Compound	Symmetry	Method	Yttrium 4d occupation number per atom	Scandium 3d occupation number per atom	Centroid of the occupied Sc 3d PDOS (E_F = 0) [eV]	Tellurium 5s occupation number per atom	Centroid of the occupied Te 5s PDOS (E_F = 0) [eV]	Tellurium 5p occupation number per atom
Ca2YScTe4	P2/m	r²SCAN+rVV10	2.2	1.9	-2.59	1.7	-12.61	5.0